Simulation summary

At the r²SCAN+rVV10 level, cubic Ag2MoO4 shows a volume of the unit cell of 789.0 Å³ and a number of formula units Z of 8. According to r²SCAN+rVV10, Zn2PdIrS5 in P2_1, monoclinic has a unit cell volume of 648.0 Å³, a number of formula units Z of 4 and a volume per atom of 18.00 Å³. At the WC level, CaZn2In in Fm-3m, cubic shows a unit cell volume of 317.0 Å³ and a number of formula units Z of 4. According to r²SCAN+rVV10, LaIrRhPt3 in Imma has a conventional cell volume of 431.6 Å³ and a number of formula units Z of 4. According to r²SCAN+D3(BJ), In2Al5P3As4 in R3m, rhombohedral has a unit cell volume (hexagonal axes) of 966.7 Å³ and a number of formula units Z of 3. According to r²SCAN+D3(BJ)-ATM, Mg2SiO4 in I-42d, tetragonal has a unit cell volume (Z = 4) of 304.2 Å³. At the PBEsol level, BaCuMnSe3 in P21/m shows a unit-cell volume (Z = 2) of 270.8 Å³. According to LDA, Ta2Ru in P-3m1, trigonal has a unit cell volume (Z = 2) of 94.10 Å³. According to PBEsol+U, NdCoSb2 in P4/nmm has a cell volume V of 179.7 Å³ and a number of formula units Z of 2. According to PBEsol+D3, S in P3_221, trigonal has a conventional cell volume (9 atoms) of 194.3 Å³. According to PET-OMat-S+D3(BJ) (machine-learned potential), AsGa3N4 in P3m1, trigonal has a volume of the unit cell (Z = 1) of 100.2 Å³. According to PBEsol, Nb2VCN2 in Amm2 has a conventional cell volume (12 atoms) of 121.2 Å³.